Computed values

Task: estimate the r2SCAN with HSE06 band edges result for a N-for-O substitution (N_O) in Ca₅Ge₃O₁₁ in #2 (Wyckoff position 2i (0.37, 0.34, 0.42), at the chemical potential limit that most favours the defect).
Answer: energy of defect formation with the Fermi level at the gap centre 2.11 eV